Simulation summary

- GaAlSb2 [I-42d], (101) face, outermost layer a half layer of Sb, subsurface Ga, Sb and Al: r²SCAN+rVV10 E_CBM − ESS (lowest unoccupied surface state) 0.48 eV, half the trace of the surface stress tensor (tensile positive) 1.6 N/m
- Sr2Cu(BO3)2 [P21/c], (001) face, outermost layer 2 O, subsurface SrB: r2SCAN E_CBM − ESS (lowest unoccupied surface state) 0.82 eV, half the trace of the surface stress tensor (tensile positive) 0.6 N/m